r²SCAN run on BaAuIn2Sn [#44] finished: imaginary part of the interband dielectric function at 3 eV = 14, imaginary part of the interband dielectric function at 5 eV = 5.0
r²SCAN run on Ca2La2Pt3 [#166] finished: imaginary part of the interband dielectric function at 0.5 eV = 77, imaginary part of the interband dielectric function at 0.75 eV = 31, imaginary part of the interband dielectric function at 1 eV = 20, imaginary part of the interband dielectric function at 1.25 eV = 14, imaginary part of the interband dielectric function at 1.5 eV = 14, imaginary part of the interband dielectric function at 2 eV = 7.8
r²SCAN run on MgZr2Ru5B2 [P4/mbm] finished: imaginary part of the interband dielectric function at 3 eV = 22, imaginary part of the interband dielectric function at 5 eV = 12
r²SCAN run on MgMnAu2 [#123] finished: imaginary part of the interband dielectric function at 3 eV = 6.0, imaginary part of the interband dielectric function at 5 eV = 3.8
r²SCAN run on Zr5PdIn4 [P4/mmm] finished: imaginary part of the interband dielectric function at 3 eV = 14, imaginary part of the interband dielectric function at 5 eV = 12
r²SCAN run on Sr2Pd3Si5 [#72] finished: imaginary part of the interband dielectric function at 0.5 eV = 98, imaginary part of the interband dielectric function at 0.75 eV = 52, imaginary part of the interband dielectric function at 1 eV = 30, imaginary part of the interband dielectric function at 1.25 eV = 22, imaginary part of the interband dielectric function at 1.5 eV = 19, imaginary part of the interband dielectric function at 2 eV = 13
r²SCAN run on CeTcPH [#129] finished: imaginary part of the interband dielectric function at 3 eV = 9.7, imaginary part of the interband dielectric function at 5 eV = 9.6
r²SCAN run on NbPtSi [#189] finished: imaginary part of the interband dielectric function at 0.5 eV = 44, imaginary part of the interband dielectric function at 0.75 eV = 31, imaginary part of the interband dielectric function at 1 eV = 29, imaginary part of the interband dielectric function at 1.25 eV = 37, imaginary part of the interband dielectric function at 1.5 eV = 23, imaginary part of the interband dielectric function at 2 eV = 20